Computed values

formula & symmetry & case & theory & remark & result \\
\hline
BaHfN2 & P4/nmm & Hf vacancy, in the growth that favours it most & r2SCAN with HSE06 band edges & - & formation energy at the VBM for charge state -3 8.66 eV; formation energy at the VBM for charge state -4 10.32 eV \\
double perovskite Sr$_{2}$NdTaO$_{6}$ & - & substitutional Mg impurity at the Nd site, in the growth that favours it most & r2SCAN with HSE06 band edges & - & formation energy at the VBM for charge state +1 1.55 eV; formation energy at the VBM for charge state 0 2.02 eV; formation energy at the VBM for charge state -1 3.15 eV \\
divanadium pentoxide (V$_{2}$O$_{5}$) & Cc & O self-interstitial, in the growth that favours it most & r2SCAN with HSE06 band edges & further charges may be stable & formation energy at the VBM for charge state +1 0.80 eV; formation energy at the VBM for charge state 0 2.42 eV; formation energy at the VBM for charge state -1 5.01 eV; formation energy at the VBM for charge state -2 6.73 eV \\
In$_{2}$AsP & I$\bar{4}$2d & substitutional Ho impurity at the In site, in the growth that favours it most & r2SCAN+rVV10 with HSE06 band edges & - & formation energy at the VBM for charge state 0 1.69 eV \\
Cu$_{2}$MgSiTeSe$_{3}$ & Cm & Si monovacancy, in the growth that favours it most & r2SCAN with HSE06 band edges & - & formation energy at the VBM for charge state +2 1.79 eV; formation energy at the VBM for charge state +1 2.41 eV; formation energy at the VBM for charge state -3 6.08 eV; formation energy at the VBM for charge state -4 8.23 eV \\
K$_{4}$B$_{10}$O$_{15}$(OH)$_{4}$ & C2/c & substitutional N impurity at the O site, site 8f at 0.17 0.49 0.03, in the growth that favours it most & r2SCAN with HSE06 band edges & - & formation energy at the VBM for charge state +1 3.89 eV; formation energy at the VBM for charge state 0 3.86 eV; formation energy at the VBM for charge state -1 6.80 eV \\
Cd$_{5}$SeS$_{4}$ & R3m & S-on-Se antisite, in the growth that favours it most & r2SCAN+rVV10 with HSE06 band edges & - & formation energy at the VBM for charge state +1 0.29 eV; formation energy at the VBM for charge state 0 -0.08 eV \\
palladium diselenide (PdSe$_{2}$) & P2$_{1}$/c & Se monovacancy, in the growth that favours it most & r2SCAN+rVV10 with HSE06 band edges & - & formation energy at the VBM for charge state +1 2.32 eV; formation energy at the VBM for charge state 0 1.94 eV; formation energy at the VBM for charge state -1 2.68 eV; formation energy at the VBM for charge state -2 3.68 eV; formation energy at the VBM for charge state -3 5.16 eV \\
SrLaAsSe & R3m & O on As's site, in the growth that favours it most & r2SCAN+rVV10 with HSE06 band edges & - & formation energy at the VBM for charge state +1 -0.56 eV; formation energy at the VBM for charge state 0 0.79 eV \\
LaBi3Te6 & P21/m & interstitial Te, in the growth that favours it most & r2SCAN+rVV10 with HSE06 band edges & - & formation energy at the VBM for charge state +2 0.82 eV; formation energy at the VBM for charge state +1 1.40 eV; formation energy at the VBM for charge state 0 1.48 eV; formation energy at the VBM for charge state -1 2.67 eV \\
Al$_{2}$Ge$_{2}$O$_{7}$ & C2/c & Ge monovacancy, in the growth that favours it most & r2SCAN with HSE06 band edges & further charges may be stable & formation energy at the VBM for charge state -4 21.49 eV \\
InAl3N4 & Cm & Si on Al's site, site 2a at 0.5 0 0.5, in equilibrium with the phases into which the crystal would decompose & r2SCAN with HSE06 band edges & further charges may be stable & formation energy at the VBM for charge state +1 -1.87 eV; formation energy at the VBM for charge state 0 1.59 eV \\
NaBaP$_{3}$O$_{9}$ & P2$_{1}$2$_{1}$2$_{1}$ & Ba self-interstitial, in the growth that favours it most & r2SCAN with HSE06 band edges & further charges may be stable & formation energy at the VBM for charge state +2 -5.24 eV \\
CdAsP & I2$_{1}$2$_{1}$2$_{1}$ & As monovacancy, in the growth that favours it most & r2SCAN with HSE06 band edges & - & formation energy at the VBM for charge state +1 0.80 eV; formation energy at the VBM for charge state 0 1.94 eV; formation energy at the VBM for charge state -1 3.34 eV \\
ZnSc$_{2}$O$_{4}$ spinel & - & substitutional Li impurity at the Zn site, in the growth that favours it most & r2SCAN with HSE06 band edges & - & formation energy at the VBM for charge state +1 2.12 eV; formation energy at the VBM for charge state 0 2.26 eV; formation energy at the VBM for charge state -1 2.70 eV \\
rock-salt barium monotelluride & - & Te self-interstitial, in the growth that favours it most & r2SCAN+rVV10 with HSE06 band edges & - & formation energy at the VBM for charge state +2 1.13 eV; formation energy at the VBM for charge state +1 1.40 eV; formation energy at the VBM for charge state 0 1.69 eV; formation energy at the VBM for charge state -1 4.25 eV; formation energy at the VBM for charge state -2 6.46 eV \\
zinc aluminum sulfide (ZnAl$_{2}$S$_{4}$) & Fd$\bar{3}$m & S-on-Al antisite, in the growth that favours it most & r2SCAN with HSE06 band edges & - & formation energy at the VBM for charge state +1 0.81 eV; formation energy at the VBM for charge state 0 2.73 eV; formation energy at the VBM for charge state -1 5.05 eV \\
K3NbSe4 & Pnma & N on Se's site, site 4c at 0.19 0.25 0.76, in the growth that favours it most & r2SCAN+rVV10 with HSE06 band edges & further charges may be stable & formation energy at the VBM for charge state +1 2.63 eV; formation energy at the VBM for charge state 0 2.12 eV; formation energy at the VBM for charge state -1 3.06 eV \\
magnesium molybdenum nitride MgMoN$_{2}$ & P6$_{3}$/mmc & Mo-on-Mg antisite, in the growth that favours it most & r2SCAN with HSE06 band edges & further charges may be stable & formation energy at the VBM for charge state +2 1.77 eV; formation energy at the VBM for charge state +1 1.56 eV \\
magnesium mercury telluride Mg$_{2}$HgTe$_{3}$ & Cc & Mg-on-Hg antisite, in the growth that favours it most & r2SCAN+rVV10 with HSE06 band edges & - & formation energy at the VBM for charge state 0 -0.03 eV \\
Ga4GeSb2Te & I-42m & Sb on Ge's site, in the growth that favours it most & r2SCAN+rVV10 with HSE06 band edges & - & formation energy at the VBM for charge state +1 -0.01 eV; formation energy at the VBM for charge state 0 0.89 eV \\
alpha-cristobalite germanium(IV) oxide & - & substitutional Cr impurity at the Ge site, in the growth that favours it most & r2SCAN with HSE06 band edges & - & formation energy at the VBM for charge state +2 -2.32 eV; formation energy at the VBM for charge state -1 6.02 eV \\
yttrium silver telluride YAgTe$_{2}$ & P$\bar{4}$2$_{1}$m & substitutional Sr impurity at the Ag site, in the growth that favours it most & r2SCAN+rVV10 with HSE06 band edges & - & formation energy at the VBM for charge state +1 1.06 eV; formation energy at the VBM for charge state 0 2.48 eV; formation energy at the VBM for charge state -1 4.34 eV \\
Bi$_{6}$TeO$_{12}$ & R$\bar{3}$ & Te-on-Bi antisite, in the growth that favours it most & r2SCAN+rVV10 with HSE06 band edges & - & formation energy at the VBM for charge state +1 -1.24 eV; formation energy at the VBM for charge state 0 1.43 eV; formation energy at the VBM for charge state -1 3.08 eV \\
cubic perovskite caesium calcium fluoride & Pm$\bar{3}$m & substitutional Y impurity at the Ca site, in the growth that favours it most & r2SCAN with HSE06 band edges & further charges may be stable & formation energy at the VBM for charge state +1 -7.23 eV; formation energy at the VBM for charge state -1 10.48 eV \\
magnesium cadmium oxide Mg$_{5}$CdO$_{6}$ & C2/m & substitutional N impurity at the O site, site 4i at 0.24 0 0.77, in the growth that favours it most & r2SCAN with HSE06 band edges & - & formation energy at the VBM for charge state +1 3.05 eV; formation energy at the VBM for charge state 0 4.02 eV; formation energy at the VBM for charge state -1 5.94 eV \\
La$_{3}$SbO$_{3}$ & C2/m & O monovacancy, site 4i at 0.31 0 0.59, in the growth that favours it most & r2SCAN with HSE06 band edges & - & formation energy at the VBM for charge state +2 0.50 eV; formation energy at the VBM for charge state +1 0.28 eV; formation energy at the VBM for charge state 0 0.85 eV; formation energy at the VBM for charge state -1 1.50 eV; formation energy at the VBM for charge state -2 2.64 eV \\
ScPSe$_{3}$S & P$\bar{1}$ & Se monovacancy, site 2i at 0.12 0.54 0.79, in the growth that favours it most & r2SCAN+rVV10 with HSE06 band edges & further charges may be stable & formation energy at the VBM for charge state +2 0.25 eV; formation energy at the VBM for charge state +1 0.41 eV; formation energy at the VBM for charge state 0 0.96 eV \\
C$_{28}$H$_{16}$Cu$_{2}$FeN$_{12}$ & P$\bar{1}$ & substitutional P impurity at the N site, site 2i at 0.12 0.09 0.86, in equilibrium with the phases into which the crystal would decompose & r2SCAN+rVV10 with HSE06 band edges & - & formation energy at the VBM for charge state 0 2.31 eV \\
3R-MoS2 & R3m & W on Mo's site, in the growth that favours it most & r2SCAN+rVV10 with HSE06 band edges & further charges may be stable & formation energy at the VBM for charge state 0 0.03 eV \\
Cu2InAlTe4 & I-42m & Mg on Al's site, in the growth that favours it most & r2SCAN+rVV10 with HSE06 band edges & - & formation energy at the VBM for charge state 0 0.71 eV; formation energy at the VBM for charge state -1 0.75 eV \\
SrTaF7 & P21/m & Er on Sr's site, in the growth that favours it most & r2SCAN with HSE06 band edges & further charges may be stable & formation energy at the VBM for charge state +1 -5.27 eV; formation energy at the VBM for charge state 0 0.75 eV \\